Simulation summary

## AgCuCdSnS4 (I-4), wavelength: 850, thickness: 800, diameter: 10, bias: 2.8, gap: HSE06, bands: hse06, hole mobility: 16
AMSET (on HSE06's bands) results
remark: with an input set by hand
μe in the photodiode: 523.8 cm2/V·s

## A15 V3Ge, ε_[001] = -1%, uniaxial
HSE06 hybrid DFT results
remark: without LO-TO splitting
top zone-centre optical mode: 301 1/cm

## BaSr2CaIn4 (R-3m)
r2SCAN meta-GGA results
electric field gradient Vzz at Ba: -1.25 ×10²¹ V/m²
EFG asymmetry parameter η at the Ba site: 0.00
abs(CQ) for Ba: 7.11 MHz
maximum barium nuclear quadrupole resonance (NQR) frequency: 3.55 MHz
electric field gradient Vzz at Sr: 0.82 ×10²¹ V/m²
EFG asymmetry parameter η at the Sr site: 0.00

## Al2Te5 (I4/m)
HSE06 hybrid DFT results
ε∞: 10.9
refractive index: 3.30
optical birefringence: 0.785
reflectivity below the band gap: 0.287
electronic polarizability: 40.8 Å³ per formula unit

## Zr2AgAl2 (P4/mbm)
r2SCAN meta-GGA results
product of resistivity and electron mean free path along the least favourable axis: 44.3 ×10⁻¹⁶ Ω m²

## NbPd8 (I4/mmm)
r2SCAN meta-GGA results
Nb 4d partial density of states at the Fermi level per eV per Nb atom: 0.43
Pd 4d partial density of states at the Fermi level per eV per Pd atom: 0.57

## YIr2Zn (R3m)
PET-OMat-S (machine-learned potential) results
heat of formation: -0.46 eV atom⁻¹

## Y2Zr4O11 (C2/m)
r2SCAN meta-GGA results
incompressibility: 206 GPa